AgBiSnS3 (P21/m) by r2SCAN+rVV10 => ρ_calc 6.06 g cm⁻³
MnCuCo4Sn2 (P4/mmm), +0.75% isotropic strain within the (001) plane by r2SCAN (remark: doubtful: it relaxed to a cell whose proportions differ from the given one's by over 8%) => volume per atom 13 A^3/atom
CsBiZnTe3 (Cmcm), T = 300 K by r2SCAN+rVV10 => size of cubic forces relative to harmonic forces in per cent for classical thermal motion 24, percent of heat-carrying phonon scattering due to four-phonon processes 8, tunnelling contribution as a percentage of thermal conductivity 13
Mg4Pt15Al (P4/mmm) by r2SCAN => ħω_p 5.32 eV, root-mean-square Fermi velocity 4.28 ×10⁵ m/s, product of resistivity and mean free path 8.40 ×10⁻¹⁶ Ω m², ωp,min 4.60 eV, maximum Drude plasma frequency 5.65 eV, ρλ along the most favorable axis 7.37 ×10⁻¹⁶ Ω m²
Bi4GeSe7 (P-3m1) by r2SCAN+rVV10 => heat of formation -0.4 eV per atom
HgCd3Te4 (I-42m) by PET-OMAD-S (machine-learned potential) => modulus of rigidity (Hill average) 12.44 GPa, aggregate Young's modulus Y (VRH) 33.82 GPa, elastic stiffness coefficient c11 49.40 GPa, elastic stiffness coefficient c12 35.35 GPa, elastic stiffness coefficient c13 35.46 GPa, elastic stiffness coefficient c33 49.50 GPa
cuprite (Cu2O), C_O by HSE06 => full width at half maximum of the emission band at 300 K for electron capture at charge 0 0.20 eV
La2Fe3Co (R-3m) by r2SCAN => elastic shear modulus 28.0 GPa, tensile modulus 75.5 GPa, Poisson coefficient 0.35, ρ_calc 7.87 g cm⁻³, bulk modulus −V(∂P/∂V) 81.5 GPa, universal anisotropy index A^U 0.05
Y3Co2Ge3 (Cmcm) by r2SCAN => avg. Bader charge (Y) 1.61 e, avg. Bader charge (Co) -0.57 e, avg. Bader charge (Ge) -1.23 e
Sc3Am(BO3)4 (C2) by r2SCAN => on-site magnetic moment m_Am 5.50 μ_B
PrTeCl (P4/nmm) by HSE06 => intrinsic carrier concentration at 600 K 2.2e+15 cm⁻³, intrinsic carrier concentration at 900 K 1.1e+17 cm⁻³
CsMgAsS3 (P21/m) by r2SCAN+rVV10 => energy above the convex hull 124 meV per atom, cohesive energy 3.47 eV per atom, ρ_calc 3.30 g cm⁻³
ScIrAl5 (P4/mmm) by r2SCAN => principal component of the electric field gradient at the scandium site -0.60 ×10²¹ V/m², EFG asymmetry parameter η at the Sc site 0.00, absolute value of eQV_zz/h at the scandium nucleus 3.19 MHz, highest nuclear quadrupole resonance frequency of scandium 0.683 MHz
Dy3Fe6Ge5 (Immm) by r2SCAN+DMFT at 600 K with a fixed double counting (remark: 4f levels left out) => smaller of the magnetic-ion shares of the valence and conduction band edge states in DMFT, taken as 0 when no gap exists or a wide band sets it 0.00 %
CaV3O8 (P21/m) by r2SCAN+U (remark: without LO-TO splitting) => maximum zone-center phonon frequency (no LO-TO splitting) 963 cm-1
a-Al0.6Zr0.4O1.03N0.44 gate dielectric on 4H-SiC by r2SCAN (remark: a learned potential made the glass) => insulator density 4.03 g cm⁻³, ion-clamped dielectric constant of the insulator 4.12